Simulation summary

Task: estimate the GFN1-xTB (tight binding) result for Ga3InN4 [P3m1, No. 156].
Answer: unit cell volume 111.4 Å³ and number of formula units Z 1

Task: estimate the r2SCAN result for Ru5Pt3 [Amm2, No. 38].
Answer: unit cell volume 226.5 Å³ and number of atoms in the cell 16

Task: estimate the r2SCAN+rVV10 result for CoTiW2S6 [P63/mcm, No. 193].
Answer: unit cell volume (Z = 2) 325.6 Å³ and volume per atom 16.28 Å³

Q: What does vdW-DF3-opt1 give for WRu2Zn [Fm-3m]?
A: The unit cell volume (16 atoms) is 223.4 Å³.

Task: estimate the PBEsol result for beta-PdCu.
Answer: unit cell volume (Z = 1) 26.00 Å³

Task: estimate the PBEsol+D3 result for Cl3F [Cmc21, No. 36].
Answer: unit cell volume (16 atoms) 339.1 Å³

Q: What does MACE-MPA-0 (machine-learned potential) give for Li2TaNbO6 [R-3, No. 148]?
A: The unit cell volume (hexagonal axes) is 330.8 Å³, the number of formula units Z is 3 and the volume per atom is 11.03 Å³.

Task: estimate the HSE06 result for InBSb2 [P-4m2, No. 115].
Answer: unit cell volume 204.2 Å³, number of formula units Z 2 and volume per atom 25.53 Å³

Task: estimate the r2SCAN result for Zr3WN6 [Cmc21, No. 36].
Answer: unit cell volume (40 atoms) 500.9 Å³

Q: What does r2SCAN+U give for MnTiO4 [I-4m2, No. 119]?
A: The unit cell volume is 130.9 Å³ and the number of atoms in the cell is 12.

Q: What does r2SCAN give for A15 Fe [Pm-3n]?
A: The unit cell volume is 95.94 Å³ and the number of atoms in the cell is 8.

Q: What does r2SCAN give for ScSbS3 [P21/m, No. 11]?
A: The unit cell volume (10 atoms) is 241.5 Å³.